Computed values

o-silicon monophosphide, Ge atom occupying a P lattice site (GeP), site 4a at 0 0.0 0.64
functional: r2SCAN+rVV10 with HSE06 band edges
transition level above valence band (0/-1): 0.54 eV
transition level below conduction band (0/-1): 1.33 eV